{"compound": "Lu2Fe17C3", "space_group": "R-3m", "method": "DFT (PBE)", "cell volume (hexagonal axes) [Å³]": 790.7, "number of formula units Z": 3}
{"compound": "Sr₂MgReSe₆", "space_group": "No. 225", "method": "MACE-MPA-0 (machine-learned potential)", "cell volume [Å³]": 1050, "number of formula units Z": 4}
{"compound": "CdAg₆Cl₈", "space_group": "No. 225", "method": "PET-OMat-S (machine-learned potential)", "cell volume (60 atoms) [Å³]": 1408}
{"compound": "CsTa₁₃Nb₈Si₁₄N₄₂", "space_group": "No. 174", "method": "r2SCAN meta-GGA", "cell volume [Å³]": 985.9, "number of atoms in the cell": 78}
{"compound": "Ni2Cu3", "space_group": "R-3m", "method": "MACE-MPA-0 (machine-learned potential)", "cell volume (hexagonal axes, Z = 3) [Å³]": 172.0, "volume per atom [Å³]": 11.47}
{"compound": "NaAgCa2Br6", "space_group": "R3", "method": "r²SCAN+rVV10", "cell volume (hexagonal axes) [Å³]": 890.4, "number of formula units Z": 3}
{"compound": "Ti₃NiSi₄", "space_group": "No. 6", "method": "RPBE", "cell volume [Å³]": 116.4, "number of atoms in the cell": 8}
{"compound": "Ba₅In₄Te₄S₇", "space_group": "No. 44", "method": "revTPSS", "cell volume (Z = 2) [Å³]": 1274}
{"compound": "AgInTe2", "space_group": "Pca21", "method": "DFT-LDA", "cell volume (16 atoms) [Å³]": 526.6}
{"compound": "Cu2MnTe3", "space_group": "Imm2", "method": "r2SCAN meta-GGA", "cell volume [Å³]": 319.8, "number of atoms in the cell": 12}
{"compound": "magnesium aluminate (MgAl₂O₄)", "space_group": "No. 91", "method": "r2SCAN meta-GGA", "cell volume (28 atoms) [Å³]": 258.7}
{"compound": "BaTl₂Te₄", "space_group": "No. 66", "method": "r2SCAN meta-GGA", "cell volume [Å³]": 1111, "number of formula units Z": 4}